Computed values

Within r2SCAN, orthorhombic ThPo2 (Pnma, No. 62) is found to have a magnetic moment of 0.00 μB per formula unit.
Within r2SCAN, orthorhombic iron cobalt boride (FeCoB2) (Pmn21, No. 31) is found to have a magnetic moment of 1.31 μB per formula unit.